DFT results

When TiNbO4 (I-4m2) is calculated with MACE-MPA-0 (machine-learned potential), the unit cell volume (12 atoms) is 150.1 Å³. When InNSr (P4/nmm) is calculated with rev-vdW-DF2, the unit cell volume (Z = 2) is 127.4 Å³. We ran r2SCAN on HfMo3 (P4/mmm) and found that its unit cell volume is 66.61 Å³, its number of atoms in the cell is 4 and its volume per atom is 16.65 Å³. When GaLaRh (Pnma) is calculated with r2SCAN, the unit cell volume is 248.5 Å³ and the number of formula units Z is 4. We ran rev-vdW-DF2 on HfZr2S3Se3 (R3) and found that its unit cell volume (hexagonal axes) is 638.3 Å³ and its number of formula units Z is 3. We ran PET-OMAD-S (machine-learned potential) on Y2Se3 (C2/m) and found that its unit cell volume is 553.1 Å³ and its number of atoms in the cell is 20. When LaNiSi2 (R-3m) is calculated with MACE-MPA-0 (machine-learned potential), the unit cell volume (hexagonal axes, Z = 3) is 218.8 Å³. When CdZnSeTe (P3m1) is calculated with Stillinger-Weber (force field), the unit cell volume is 112.3 Å³, the number of atoms in the cell is 4 and the volume per atom is 28.07 Å³. We ran PET-OMat-S (machine-learned potential) on CoFe4Se8 (C2/m) and found that its unit cell volume is 447.5 Å³ and its number of atoms in the cell is 26. When Cd3Cl2Te2 (Amm2) is calculated with r2SCAN+rVV10, the unit cell volume is 454.0 Å³, the number of formula units Z is 2 and the volume per atom is 32.43 Å³. We ran r2SCAN on Nb2O9Sr3Zr (P-3m1) and found that its unit cell volume is 202.7 Å³ and its number of formula units Z is 1. When Cl12Cu2SiSn (P-1) is calculated with PBEsol, the unit cell volume is 413.0 Å³ and the number of formula units Z is 1. We ran r2SCAN+rVV10 on orthorhombic InS (Pnnm) and found that its unit cell volume is 189.4 Å³ and its number of atoms in the cell is 8. When hcp Y is calculated with PBEsol, the unit cell volume is 62.72 Å³ and the number of atoms in the cell is 2. We ran mBEEF on AuO8RbSSe (P1) and found that its unit cell volume is 191.9 Å³, its number of atoms in the cell is 12 and its volume per atom is 15.99 Å³. When F4KMo (Immm) is calculated with PBE, the unit cell volume (Z = 4) is 414.0 Å³ and the volume per atom is 17.25 Å³. We ran PET-OMat-S (machine-learned potential) on HfIn5Ru (P4/mmm) and found that its unit cell volume (Z = 1) is 154.8 Å³. We ran LDA on Hf5N8RbSc2 (R-3m) and found that its unit cell volume (hexagonal axes) is 576.5 Å³ and its number of formula units Z is 3. We ran r2SCAN+rVV10 on Br4Pb (P-1) and found that its unit cell volume is 331.0 Å³ and its number of atoms in the cell is 10. We ran MACE-MPA-0+D3(BJ) (machine-learned potential) on SSeW (R3m) and found that its unit cell volume (hexagonal axes, 9 atoms) is 174.4 Å³. We ran r2SCAN on Co4GaLa (Cmmm) and found that its unit cell volume is 185.4 Å³, its number of formula units Z is 2 and its volume per atom is 15.45 Å³. When HgI (Fm-3m) is calculated with LDA, the unit cell volume is 239.0 Å³ and the number of atoms in the cell is 8. When AgBiSr (P-6m2) is calculated with HSE06, the unit cell volume (3 atoms) is 94.17 Å³. We ran SevenNet-l3i5+D3(BJ) (machine-learned potential) on Nb2Sb3Ta (Imm2) and found that its unit cell volume is 491.1 Å³ and its number of atoms in the cell is 24.